Computed values

Formula	Space group	Functional	Remark	Result
Sr3Cu2Sc2O5S2	I4/mmm, #139	BEEF-vdW	-	E_form -2.46 eV atom⁻¹
Mg6La4CuAg	Fmm2	DFT-r2SCAN	without LO-TO splitting	highest-frequency Γ mode without LO–TO splitting 260 cm^-1
Y2BiSbO8	Cmmm, #65	r2SCAN shifted to the HSE06 gap	-	theoretical absorption onset relative to the band gap 0.71 eV; E_onset (direct absorption, α = 10/μm) 3.51 eV; direct absorption coefficient at 589 nm 0.023 per μm; photovoltaic efficiency limit of a 0.5 μm film from direct optical transitions 7.6 %
CaEuH2Br2	P4mm	DFT-r2SCAN	-	hull distance 11 meV atom⁻¹; atomization energy per atom 3.47 eV atom⁻¹; volumetric mass density 4.81 g/cm³
Sr2PtP3	Fmmm, #69	DFT-r2SCAN	-	reflectance at a wavelength of 450 nm 38 %; reflectance at a wavelength of 550 nm 42 %; reflectance at a wavelength of 633 nm 39 %; reflectance at a wavelength of 650 nm 38 %
P4/mbm Mo3B2(110) deposited on Fm-3m Rb2S(110)	-	r2SCAN+rVV10 with HSE06 band edges	this method failed a lab check: a barrier's change between two metals on one substrate	n-type SBH 0.23 eV; p-type SBH 2.73 eV
RbCoIrCl6	C2, #5	r2SCAN+U+rVV10	-	E_form -1.15 eV atom⁻¹
Ga2GeS4	Cccm	DFT-r2SCAN	has imaginary modes	high-frequency relative permittivity 8.66; refractive index n 2.94; optical anisotropy Δn 0.137; optical reflectivity at photon energies below Eg 0.243; electronic contribution to the polarizability 25.3 Å³ per formula unit; highest polar longitudinal optical phonon frequency 383 cm^-1